Mo1 O5 P1 (Cc) by r²SCAN+U => isochoric molar heat capacity at 50 K 15.4 J/(mol K), isochoric molar heat capacity at 100 K 44.8 J/(mol K), isochoric molar heat capacity at 200 K 87.5 J/(mol K), isochoric molar heat capacity at 298 K 113.4 J/(mol K), isochoric molar heat capacity at 600 K 150.5 J/(mol K), isochoric molar heat capacity at 1000 K 164.5 J/(mol K)
Mn4 Pd5 Pt1 (C2/m) by r2SCAN => E above hull 13 meV atom⁻¹, cohesive energy 4.43 eV/atom, density of states at the Fermi energy 0.34 per eV per atom, unrenormalised electronic heat capacity coefficient 8.0 mJ/(mol K²), density 10.61 g/cm3, formation energy with SOC -0.517 eV/atom